Ti4CO (I41md) was studied in anisotropic Eliashberg theory in r2SCAN, where its anisotropic Eliashberg T_c (r2SCAN) equals 0.0 K.
Within anisotropic Eliashberg theory in r2SCAN, LuMoC2 (P63/mmc) is found to have an anisotropic Eliashberg T_c (r2SCAN) of 25.0 K.